DFT results

* trigonal Ag1 Sc1 Te6 Zr2 (space group P312): r2SCAN net magnetic moment μ 0.0 Bohr magnetons per atom
* tetragonal Eu1 Pd2 Si2 (space group I4/mmm): revPBE+D3 (remark: in its own antiferromagnetic order) net magnetic moment μ 0.0 Bohr magnetons per atom
* monoclinic Ag1 La3 Sn3 (space group C2/m): PBEsol net magnetic moment μ 0.0 Bohr magnetons per atom
* monoclinic CuCr2O7·2H2O (space group P21/c): r2SCAN+rVV10 net magnetic moment μ 0.1 Bohr magnetons per atom
* orthorhombic Ga2 Pd6 S9 (space group F222): r2SCAN net magnetic moment μ 0.0 Bohr magnetons per atom
* monoclinic Ge2 I6 Mn1 (space group C2/m), using the MgGe2I6 cell parameters: SCAN+rVV10 net magnetic moment μ 0.6 Bohr magnetons per atom
* orthorhombic Lu3 Se2 Si1 (space group Immm): r2SCAN net magnetic moment μ 0.0 Bohr magnetons per atom
* orthorhombic sodium orthotitanate (space group Cmcm): PBE0 net magnetic moment μ 0.0 Bohr magnetons per atom
* FeCr2Te4 (space group C2/m): r2SCAN net magnetic moment μ 1.4 Bohr magnetons per atom
* monoclinic dicobalt diphosphate (space group P21/c): r2SCAN+U net magnetic moment μ 0.0 Bohr magnetons per atom
* orthorhombic Np1 O8 Pb1 Sc2 (space group Cmmm): r2SCAN net magnetic moment μ 0.0 Bohr magnetons per atom
* hexagonal Al5 Ba3 In1 Sr2 (space group P-6m2): r2SCAN net magnetic moment μ 0.1 Bohr magnetons per atom